{"formula": "Ta₃S₅ (11̄3) surface", "sg": "#1", "case": "outermost layer 2 S (out of 5 S), subsurface 5 Ta", "xc": "DFT (r2SCAN)", "work function [eV]": 4.94}
{"formula": "Ba₂HfNbTe₆", "sg": "#2", "xc": "r²SCAN+rVV10", "calculated band gap [eV]": 0.41}
{"formula": "Mg10ZnIn6", "sg": "P-31m", "xc": "DFT (r2SCAN)", "quadrupole coupling size (In) [MHz]": 150, "highest NQR line (In) [MHz]": 23.2}
{"formula": "Ca₇GeN₆", "sg": "#60", "xc": "DFT (r2SCAN)", "mean electron mass [electron masses]": 0.38}
{"formula": "CoZnGa", "sg": "#47", "xc": "DFT (r2SCAN)", "reflectance (450 nm) [%]": 40, "reflectance (550 nm) [%]": 48, "reflectance (633 nm) [%]": 52, "reflectance (650 nm) [%]": 53}
{"formula": "C₈H₈CuN₆O₄", "sg": "#14", "xc": "r²SCAN+rVV10", "electron mass (along c) [m_e]": 1.6, "electron mass (along b) [m_e]": 1.7}
{"formula": "ordered Cd₀.₅Zn₀.₅Se₀.₅S₀.₅", "sg": "#156", "xc": "HSE06 with spin–orbit coupling", "undoped conductivity over relaxation time (900 K) [×10¹⁸ per Ω m s]": 0.00032}
{"formula": "HgPSe₂S", "sg": "#2", "xc": "r²SCAN+rVV10 shifted to the HSE06 gap", "calculated onset above band gap [eV]": 0.43, "onset of direct absorption at 10 per μm [eV]": 3.12, "direct absorption at 589 nm [per μm]": 0.00, "efficiency of an ideal solar cell 0.5 μm thick by direct absorption [%]": 8.7}
{"formula": "Pm-3m BaSnO3(100) on P63/mmc InGaO3(11-20)", "xc": "r²SCAN+rVV10 with HSE06 band edges", "valence offset (film less substrate) [eV]": -0.137, "conduction offset (film less substrate) [eV]": -0.849}
{"formula": "amorphous SiN (atomic ratio Si:N = 42.9:57.1)", "case": "Na replacing Si", "xc": "hybrid DFT (HSE06)", "remark": "this method failed its lab check in oxides; a learned potential made the glass", "standard deviation over sites of the transition level above valence band (-1/-2) [eV]": 0.76, "standard deviation over sites of the transition level above valence band (-2/-3) [eV]": 0.48, "standard deviation over sites of the transition level above valence band (-1/-3) [eV]": 0.61}
{"formula": "Hf2CrPd", "sg": "P4/mmm", "xc": "DFT (r2SCAN)", "absorption of a small sphere in water (400 to 700 nm) [μm²/μm³]": 15, "absorption of a small sphere in water (700 to 1350 nm) [μm²/μm³]": 5.5}
{"formula": "KTmMgBr6", "sg": "P-31c", "xc": "r²SCAN+rVV10", "volume [Å³ per atom]": 32.8}
{"formula": "ordered Cd₀.₅Hg₀.₂₅Zn₀.₂₅Te", "sg": "#8", "xc": "GLLB-SC", "hole mass (harmonic mean over directions) [m_e]": 0.143}
{"formula": "Fe₃Pt₂", "sg": "#43", "xc": "r²SCAN with spin–orbit coupling", "spin magnetisation [T]": 1.71}
{"formula": "CuNi₄Se₅", "sg": "#59", "xc": "r²SCAN+rVV10", "density [g/cm³]": 6.95, "energy above competing phases [meV/atom]": 32, "cohesive energy [eV/atom]": 4.03, "states at Fermi level [per eV per atom]": 0.34}
{"formula": "In4AlP4As", "sg": "Imm2", "xc": "SevenNet-l3i5 (machine-learned potential)", "remark": "without LO-TO splitting", "top optical phonon [cm⁻¹]": 379}
{"formula": "trichromium silicide (Cr₃Si)", "sg": "#223", "xc": "DFT-PBEsol", "density of states within about 0.4 eV of the Fermi level [states/eV per atom]": 0.686, "highest zone-centre vibration of the computed cell [cm⁻¹]": 425.8}
{"formula": "Cs3NdDy2Te6", "sg": "C2/m", "xc": "r²SCAN+rVV10", "mean electron mass [electron masses]": 0.46}
{"formula": "NaHgAsO4", "sg": "Cmcm", "xc": "DFT (r2SCAN)", "nearest neighbours (As–O) [Å]": 1.68, "nearest neighbours (Hg–O) [Å]": 2.08, "nearest neighbours (Na–O) [Å]": 2.37}
{"formula": "rhombohedral barium metatitanate", "sg": "#160", "case": "hole-type charge carriers", "xc": "PBEsol on HSE06 bands with spin–orbit coupling", "remark": "At their thermal speed the carriers would travel less than 0.5 nm between collisions, so transport in bands, which the calculation assumes, doesn't hold", "conductivity mass at 300 K (a) [m_e]": 2.1, "conductivity mass at 300 K (c) [m_e]": 2.0}
{"formula": "LaNiRhP₂", "sg": "#129", "xc": "DFT (r2SCAN)", "unscreened plasma energy of free electrons [eV]": 2.39, "least unscreened plasma energy over polarisations [eV]": 2.27, "lowest plasmon [eV]": 16.60, "sunlight absorbed by an opaque piece [%]": 48, "daylight through a 10 nm film [%]": 23, "width of hyperbolic range [eV]": 0.00}
{"formula": "NaCoCl₄", "sg": "#2", "xc": "hybrid DFT (HSE06)", "calculated band gap [eV]": 2.31}
{"formula": "Y₃InO₆", "sg": "#148", "xc": "DFT (r2SCAN)", "elastic constant (C11) [GPa]": 251, "elastic constant (C12) [GPa]": 98.8, "elastic constant (C13) [GPa]": 120, "elastic constant (C33) [GPa]": 200, "elastic constant (C44) [GPa]": 59.6, "elastic constant (C14) [GPa]": -2.8}
{"formula": "Cu₂MgO₄", "sg": "#141", "xc": "DFT (r2SCAN)", "bulk modulus [GPa]": 82}
{"formula": "CuAlGeSe₄", "sg": "#82", "xc": "DFT (r2SCAN)", "energy of formation [eV per atom]": -0.57}
{"formula": "Lu(CH₃ON)₂(HCO₂)₃", "sg": "#5", "xc": "hybrid DFT (HSE06)", "calculated band gap [eV]": 6.38}
{"formula": "amorphous ZrO2", "case": "Mo on Zr's site, mean over sites", "xc": "hybrid DFT (HSE06)", "remark": "this method failed its lab check; a learned potential made the glass", "transition level above valence band (+2/+1) [eV]": 2.34, "transition level below conduction band (+2/+1) [eV]": 2.87, "transition level above valence band (+1/0) [eV]": 2.98, "transition level below conduction band (+1/0) [eV]": 2.23, "transition level above valence band (0/-1) [eV]": 3.65, "transition level below conduction band (0/-1) [eV]": 1.56}
{"formula": "Ba₂YFeO₅", "sg": "#14", "xc": "r²SCAN+U", "elastic constant (C11) [GPa]": 123, "elastic constant (C12) [GPa]": 47.1, "elastic constant (C13) [GPa]": 58.0, "elastic constant (C22) [GPa]": 172, "elastic constant (C23) [GPa]": 57.2, "elastic constant (C33) [GPa]": 145}
{"formula": "Cd2ZnSe2S", "sg": "Cmc21", "xc": "r²SCAN+rVV10", "bulk modulus [GPa]": 62}
{"formula": "α-sodium cobalt oxide", "xc": "HSE06+BSE", "energy of the lowest bright exciton [eV]": 3.681}
{"formula": "Pt₇Cd", "sg": "#225", "xc": "DFT (r2SCAN)", "shear modulus [GPa]": 62, "Young's modulus [GPa]": 171}
{"formula": "Ta₅Mo", "sg": "#65", "case": "under 16 GPa", "xc": "DFT (LDA)", "density of states within about 0.2 eV of the Fermi level [states/eV per atom]": 1.069}